DFT results

r²SCAN+DMFT at 600 K with a fixed double counting, paramagnetic predicts that α″-Fe8N (double counting: fixed, kelvin: 600) has a DMFT bandgap Eg in the PM phase of 0.0 eV, a largest long-time local moment (z component, paramagnetic DMFT) of 2.36 μ_B and a maximum instantaneous local moment along a single axis (DMFT) of 2.66 μ_B.

r²SCAN predicts that amorphous Fe-B-Co (16 at.% B and 8 at.% Co, balance Fe) (remark: a learned potential made the glass; this method failed its lab check) has a κL(300 K) of 0.93 W/m-K.